First-principles data

r²SCAN+U run on Ag1 O8 S2 V1 [R-3] finished: mean spins with what they induce (V) = 2 μB
DFT (r2SCAN) run on VAl [P21/m] (remark: The state that began with all its spins parallel has lost its moments, and lies 128 meV per spin above this order in r2SCAN, which is far less than parallel spins do in the model. So its spins don't follow the model, and none of these values can be relied on) finished: mean spins with what they induce (V) = 1.92 μB
DFT (r2SCAN) run on Al4 Ni5 V1 [P4/mmm] finished: mean spins with what they induce (V) = 2.34 μB
r²SCAN+U run on Hf1 O4 V1 [P2/c] finished: mean spins with what they induce (V) = 1 μB
r²SCAN+U run on Eu3 In1 O1 [Pm-3m] finished: mean spins with what they induce (Eu) = 7.32 μB
r²SCAN+U+rVV10 run on TlMoH2Cl8 [P-1] finished: mean spins with what they induce (Mo) = 1 μB
r²SCAN+U run on Cu1 Mg2 O8 P2 [P-1] finished: mean spins with what they induce (Cu) = 1 μB
r²SCAN+U run on Cr1 Ga2 La3 O9 [P-3m1] finished: mean spins with what they induce (Cr) = 3 μB